Calculated properties

r2SCAN+rVV10 gives AgZnInTe₃ (Cm) a cell volume (12 atoms) of 379.0 Å³ and a volume per atom of 31.58 Å³.
r2SCAN meta-GGA gives SrCaPb (Pnma) a unit-cell volume of 428.8 Å³ and a number of atoms in the cell of 12.